Simulation summary

[DFT-r2SCAN] junitoite (CaZn2Si2O7·H2O): heat capacity at 50 K and constant volume = 36 J/(mol K), heat capacity at 100 K and constant volume = 100 J/(mol K), heat capacity at 200 K and constant volume = 188 J/(mol K), heat capacity at 298 K and constant volume = 242 J/(mol K), heat capacity at 600 K and constant volume = 314 J/(mol K), heat capacity at 1000 K and constant volume = 342 J/(mol K)
[r²SCAN+U] CrVAsO6 [P42nm]: heat capacity at 50 K and constant volume = 7.2 J/(mol K), heat capacity at 100 K and constant volume = 39.6 J/(mol K), heat capacity at 200 K and constant volume = 110.7 J/(mol K), heat capacity at 298 K and constant volume = 153.9 J/(mol K), heat capacity at 600 K and constant volume = 202.5 J/(mol K), heat capacity at 1000 K and constant volume = 216.0 J/(mol K)
[r²SCAN+rVV10] CsDyCdTe3 [Cmcm]: heat capacity at 50 K and constant volume = 90.6 J/(mol K), heat capacity at 100 K and constant volume = 128.4 J/(mol K), heat capacity at 200 K and constant volume = 144.0 J/(mol K), heat capacity at 298 K and constant volume = 147.0 J/(mol K), heat capacity at 600 K and constant volume = 148.8 J/(mol K), heat capacity at 1000 K and constant volume = 149.4 J/(mol K)
[DFT-r2SCAN] Fe2Co [Cmmm]: heat capacity at 50 K and constant volume = 7.2 J/(mol K), heat capacity at 100 K and constant volume = 32.7 J/(mol K), heat capacity at 200 K and constant volume = 59.1 J/(mol K), heat capacity at 298 K and constant volume = 67.2 J/(mol K), heat capacity at 600 K and constant volume = 72.9 J/(mol K), heat capacity at 1000 K and constant volume = 74.1 J/(mol K)
[DFT-r2SCAN] CrSi2-type HfSn2: heat capacity at 50 K and constant volume = 33.6 J/(mol K), heat capacity at 100 K and constant volume = 59.1 J/(mol K), heat capacity at 200 K and constant volume = 70.2 J/(mol K), heat capacity at 298 K and constant volume = 72.6 J/(mol K), heat capacity at 600 K and constant volume = 74.4 J/(mol K), heat capacity at 1000 K and constant volume = 74.7 J/(mol K)
[DFT-r2SCAN] Y2Si4CN6 [P21/c]: heat capacity at 50 K and constant volume = 21 J/(mol K), heat capacity at 100 K and constant volume = 62 J/(mol K), heat capacity at 200 K and constant volume = 140 J/(mol K), heat capacity at 298 K and constant volume = 199 J/(mol K), heat capacity at 600 K and constant volume = 280 J/(mol K), heat capacity at 1000 K and constant volume = 307 J/(mol K)
[DFT-r2SCAN] Ba2LuBiO6 [R-3]: heat capacity at 50 K and constant volume = 58 J/(mol K), heat capacity at 100 K and constant volume = 122 J/(mol K), heat capacity at 200 K and constant volume = 184 J/(mol K), heat capacity at 298 K and constant volume = 212 J/(mol K), heat capacity at 600 K and constant volume = 238 J/(mol K), heat capacity at 1000 K and constant volume = 245 J/(mol K)
[r²SCAN+U] CuNiGaF6 [P-31c]: heat capacity at 50 K and constant volume = 40.5 J/(mol K), heat capacity at 100 K and constant volume = 93.6 J/(mol K), heat capacity at 200 K and constant volume = 162.0 J/(mol K), heat capacity at 298 K and constant volume = 190.8 J/(mol K), heat capacity at 600 K and constant volume = 215.1 J/(mol K), heat capacity at 1000 K and constant volume = 221.4 J/(mol K)